DFT results

* M'-type europium orthotantalate: DFT (r2SCAN) Eu rms displacement from equilibrium along a, ⟨u_a²⟩^(1/2), at 298 K 0.061 Å, rms vibrational amplitude of Eu in the b direction at 298 K 0.065 Å, square root of the c-axis mean-square displacement (MSD) of Eu at 298 K 0.062 Å, Ta rms displacement from equilibrium along a, ⟨u_a²⟩^(1/2), at 298 K 0.057 Å, rms vibrational amplitude of Ta in the b direction at 298 K 0.060 Å, square root of the c-axis mean-square displacement (MSD) of Ta at 298 K 0.053 Å
* Zr₂HfSe₆ in P-3m1: HSE06+D3 theoretical energy gap 0.6 eV
* NaYS₂ (sodium yttrium sulfide) in R-3m: DFT (r2SCAN) heat of formation -2.1 eV/atom
* Nb4ZnC2Sb in P-6m2: DFT (r2SCAN) density of states at the Fermi level 0.42 per eV per atom
* Bi₂Se₃ (bismuth(III) selenide) in C2/m, Bi-site Sn, site 4i at 0.02 0 0.29, in the growth that favours it most: r2SCAN+rVV10 with HSE06 band edges (remark: further charges may be stable) formation energy in the +1 charge state with the Fermi level at the valence band maximum 0.61 eV, formation energy in the 0 charge state with the Fermi level at the valence band maximum 1.19 eV, formation energy in the -1 charge state with the Fermi level at the valence band maximum 1.70 eV
* CrPt6Sb in P4/mmm: DFT (r2SCAN) magnetization M 0.5 μ_B/atom
* NbSb₂ (20-1)/cubic ZnS (110) stack: r2SCAN+rVV10 smallest cross-interface atomic separation 2.63 Å, interfacial dipole -0.309 eV
* Al₂CoRu in Cmmm: DFT (r2SCAN) heat of formation -0.6 eV/atom